Simulation summary

Ni2HfSb (space group P63/mmc, hexagonal) by r2SCAN → average self-force constant of Ni 107 N/m, average self-force constant of Hf 135 N/m, average self-force constant of Sb 190 N/m
ZnHfTeO6 (space group P-31c) by r²SCAN shifted to the HSE06 gap → static index of refraction (electronic only) 1.98, high-frequency dielectric constant ε_∞ 3.92, optical constant n at 589 nm 2.02, long-wavelength refractive-index anisotropy 0.120, birefringence Δn at 589 nm 0.126, Abbe number V_d 37
Ba3Mg4Ag2 (space group C2/m, monoclinic) by r2SCAN → colour parameter L* 84, color coordinate a* 0.00, CIELAB b* 8, CIELAB chroma C* 8
Ti7Cl16 (space group P21/c, monoclinic) by HSE06 → highest Ti on-site moment magnitude within atom-centered spheres 1.54 μ_B
Cs5OsO6 (space group C2/m, monoclinic) by r2SCAN → average spin moment per Os atom including induced moments 1 μ_B
Fe3Pd4Cu (space group P4/mmm, tetragonal), (001)-oriented surface by r2SCAN → surface energy 1.90 J m⁻²
rhombohedral InSe(0001) on top of Ag2BaSnS4(010) by r²SCAN+rVV10 → ideal work of separation 0.215 J m⁻², shortest film–substrate distance 3.51 Å, interface dipole -0.145 eV
BiMgCrO5 (space group P21/c, monoclinic) by r²SCAN+U → average QTAIM atomic volume of Bi 20.1 Å^3, average QTAIM atomic volume of Mg 4.8 Å^3, average QTAIM atomic volume of Cr 7.7 Å^3, average QTAIM atomic volume of O 15.6 Å^3
MnScO3 (space group P63cm, hexagonal) by r²SCAN+U → (s11 + s12) at T = 0 K 3.19 1/TPa, elastic compliance constant s13 at T = 0 K -1.06 1/TPa, elastic compliance constant s33 at T = 0 K 3.37 1/TPa
ZnIn4P4S (space group R3m, rhombohedral) by DD-RSH-CAM with spin-orbit coupling → theoretical band-gap energy 1.39 eV
KPdInCl6 (space group P312) by r²SCAN+rVV10 → formation energy relative to the convex hull 35 meV/atom, cohesive energy of the solid 3.15 eV per atom, calculated density 3.16 g/cm^3
Mg5SeS4 (space group I4/mmm, tetragonal), missing S atom, Wyck. 4e, frac. coords [0, 0, 0.1] by r²SCAN with HSE06 band edges (remark: further charges may be stable) → number of unpaired electrons (q = +2) 0.00, number of unpaired electrons (q = +1) 1, number of unpaired electrons (q = 0) 0.00